When Mg4Ag5Zn (space group P4/mmm) is calculated with r2SCAN, the V/N is 17.5 Å³ per atom.

We ran vdW-DF2 on RuAu3 (space group Cmmm) and found that its formation energy is 0.33 eV/atom.

When CrVO3 (space group P1) is calculated with r2SCAN+U, the Cr 3d electron count per atom (filled states) is 4.1, the VBM-referenced center of mass of the occupied Cr 3d partial DOS is -3.18 eV, the V 3d electron count per atom (filled states) is 3.1, the VBM-referenced center of mass of the occupied V 3d partial DOS is -2.49 eV, the O 2p electron count per atom (filled states) is 5.0 and the VBM-referenced center of mass of the occupied O 2p partial DOS is -4.65 eV.

When the (101) face of CsIF (space group I4/mmm) (t_film = 8.5 Å) is calculated with HSE06, the surface ionization energy is 5.10 eV.

We ran r2SCAN with HSE06 band edges on a N-for-O substitution (N_O) in tetragonal scheelite LuNbO4 (remark: further charges may be stable) and found that its FWHM at 300 K of the luminescence from electron capture by a centre of charge 0 is 0.69 eV.

We ran r2SCAN on BaRuIrB2 (space group I-4m2) and found that its shortest Ir–B bond length is 2.10 Å, its shortest Ru–B bond length is 2.10 Å and its shortest Ba–B bond length is 3.44 Å.

We ran r2SCAN+rVV10 on Bi3SbSe6 (space group P21/m) and found that its hole mass along the b-axis is 0.73 m_0, its hole effective mass along a is 0.96 m_0 and its hole effective mass mh* normal to the (001) plane is 4.6 m_0.

We ran r2SCAN on Mo3B2 (space group P4/mbm) and found that its ρ(300 K) for 8 nm × 8 nm wire (r2SCAN, SOC-corrected where applicable) is 29.3 uOhm cm, its Drude scattering time τ at 300 K is 6.75 fs, its electrical resistivity due to phonon scattering at 77 K in the Ziman approximation, using r2SCAN with any correction for spin-orbit interaction is 2.14 uOhm cm, its intraband plasma energy at the r2SCAN level is 5.80 eV, its phonon-limited TCR at 300 K (r2SCAN, including any SOC correction) is 0.406 % per K and its maximum-to-minimum directional resistivity ratio from r2SCAN with any spin-orbit coupling correction is 1.46.

We ran r2SCAN on CaScS2F (space group P4/nmm) and found that its E_hull is 70 meV/atom, its cohesive energy of the solid is 5.38 eV/atom and its theoretical density is 3.01 g/cm^3.

When γ-BaP2O6 is calculated with r2SCAN, the bulk-to-shear modulus ratio is 2.29, the longitudinal speed of sound is 4.91 km s⁻¹, the shear sound velocity is 2.58 km s⁻¹, the Debye sound velocity vD is 2.88 km s⁻¹, the Debye temperature TD is 356 K and the minimum lattice thermal conductivity κ_min is 0.96 W/mK.

When Ba3Sr3Sb2N2 (space group P63/mmc) is calculated with r2SCAN+SOC (remark: The undoped crystal's own electrons and holes change the coefficient by 10 μV/K or more up to 10¹⁸ per cm³ at 900 K, and the second set's often at heavier doping and lower temperature too. Those values hang on the gap, and on giving electrons and holes the same relaxation time. r2SCAN usually makes a gap too narrow. HSE06 gives these bands a gap of 1.25 eV), the Seebeck coefficient S of the undoped material at 600 K is 87 μV K⁻¹.

We ran r2SCAN+rVV10 on La2Ni2Si (space group Immm) and found that its shear modulus is 23 GPa and its elastic modulus is 62 GPa.

We ran PBEsol on Pb3Sn2S3Se2 (space group R3m) and found that its frequency of the lowest Γ-point optical mode (negative values denote imaginary frequencies) is 34.42 cm⁻¹.

When FeTi(PO4)2 (space group P21/m) is calculated with HSE06, the maximum absolute site-projected moment within Fe spheres is 3.39 μB.

When Zr3HfSi4 (space group Pm) is calculated with PBEsol, the frequency of the lowest Γ-point optical mode (negative values denote imaginary frequencies) is 126.3 cm⁻¹, the EPC constant λ is 0.146 and the 300 K electron mean free path is 16.64 nm.

When Ca3Ni8Pt (space group R-3m) is calculated with r2SCAN, the smallest nickel–nickel separation d_min is 2.38 Å, the shortest Ni–Pt bond length is 2.62 Å and the shortest Ca–Ni bond length is 2.87 Å.

We ran r2SCAN with HSE06 band edges on F on O's site in Sr2ZrO4 (space group Pbam) (site 4g at 0.21 0.05 0) (remark: further charges may be stable) and found that its ZPL for capture of a valence-band hole (initial charge state 0) is 4.53 eV, its relaxation energy for hole capture in charge state 0 is 1.16 eV, its average phonon energy ⟨ħω⟩ for hole trapping at a defect of charge 0 is 59 meV, its lower bound on the electron–phonon coupling strength (Huang–Rhys S) for hole capture at defect charge 0 is 19.7, its classical hole capture barrier (q = 0) is 2.46 eV and its PL band maximum ħω_max for radiative capture of a VBM hole in charge state 0 is 3.37 eV.

We ran HSE06 on LuNbN2 (space group P63/mmc) and found that its frequency of the lowest Γ-point optical mode (negative values denote imaginary frequencies) is 88.48 cm⁻¹.

When Al2VS4 (space group C2/m) is calculated with r2SCAN shifted to the HSE06 gap, the zero-frequency electronic refractive index is 2.49, the ε∞ is 6.21, the real part of the complex refractive index at 589 nm is 2.61, the long-wavelength birefringence is 0.063, the birefringence at 589 nm is 0.083 and the Abbe number is 17.

When the (001) face of Ni5Pt2 (space group C2/m) (Ni-terminated, with Ni and Pt beneath) is calculated with r2SCAN, the surface energy per unit area is 2.43 J/m2.

We ran r2SCAN+rVV10 on amorphous In52Si28W20 oxide (remark: a learned potential made the glass) and found that its mass per unit volume is 5.60 g/cm^3.

When BaPt2Ga4 (space group Immm) is calculated with r2SCAN, the single-crystal elastic constant C44 is 49.6 GPa, the single-crystal elastic constant C55 is 29.4 GPa and the single-crystal elastic constant C66 is 71.5 GPa.

We ran r2SCAN+U on Bi25TiO39 (space group P1) and found that its Bi-6s N(EF) per eV per Bi atom is 0.015, its Bi-6p N(EF) per eV per Bi atom is 0.21, its Ti-3d N(EF) per eV per Ti atom is 0.042 and its O-2p N(EF) per eV per O atom is 0.030.

We ran r2SCAN on BaHgOsO6 (space group C2) and found that its electron DOS effective mass is 13 m_0, its conduction band effective density of states Nc at 300 K is 1.1e+21 per cm³, its energy separation between the two lowest conduction bands is 0.28 eV, its mh* is 5.4 m_0, its effective hole mass for density of states calculations is 11 m_0 and its VB effective density of states at 300 K is 8.8e+20 per cm³.